{"compound": "FeW3", "space_group": "Fm-3m, cubic", "method": "revTPSS", "remark": "not the ground state", "density of electronic states g(E) within roughly 0.2 eV on either side of the Fermi level [states/eV per atom]": 0.549, "mean magnitude of the group velocity on the Fermi surface [10⁵ m/s]": 3.093, "spin polarization ratio near the Fermi energy [%]": 17.79, "highest spin magnetic moment among all atomic sites [μ_B]": 1.902}
{"compound": "BaAg2GaSn", "space_group": "P4/nmm", "method": "r2SCAN", "Im ε_inter at ħω = 0.5 eV": 37, "Im ε_inter at ħω = 0.75 eV": 46, "Im ε_inter at ħω = 1 eV": 43, "Im ε_inter at ħω = 1.25 eV": 27, "Im ε_inter at ħω = 1.5 eV": 21, "Im ε_inter at ħω = 2 eV": 14}
{"compound": "C5Ti8", "space_group": "R-3m, rhombohedral", "system": "neutral Ti monovacancy (V_Ti), Ti-rich chemical potential, lattice site 6c, frac. coords. [0, 0, 0.24]", "method": "r2SCAN", "formation enthalpy [eV]": 4.46}
{"compound": "IrSb2", "space_group": "P21/c, monoclinic", "system": "Se on the Sb site (Se_Sb), 4e site at (0.16, 0.64, 0.32), most favorable growth conditions for the defect", "method": "r2SCAN with HSE06 band edges", "remark": "further charges may be stable", "formation energy at the VBM for charge state +1 [eV]": 0.16, "formation energy at the VBM for charge state 0 [eV]": 0.85, "formation energy at the VBM for charge state -1 [eV]": 1.35}
{"compound": "H", "space_group": "Pa-3, cubic", "method": "r2SCAN+rVV10", "remark": "At 298 K the displacement of H is too large for harmonic theory to hold", "mean on-site interatomic force constant (IFC) for H [N/m]": 194}
{"compound": "GaNb5Sn2", "space_group": "I4/mcm, tetragonal", "system": "dilute Y dopant", "method": "r2SCAN", "remark": "it replaces Nb; with a chemical potential of -0.39 eV for the replaced atom", "enthalpy of solution from the pure element [eV]": -0.16}
{"compound": "CaSc5Se6", "space_group": "C2/m, monoclinic", "method": "r2SCAN", "principal EFG component Vzz at the Ca site [×10²¹ V/m²]": -0.20, "asymmetry parameter of the electric field gradient at Ca": 0.06, "modulus of the calcium nuclear quadrupole coupling e²Qq/h [MHz]": 0.198, "maximum calcium nuclear quadrupole resonance (NQR) frequency [MHz]": 0.043}
{"compound": "Ag2CdSe4Sn", "space_group": "P-42m, tetragonal", "method": "r2SCAN", "compression modulus [GPa]": 50}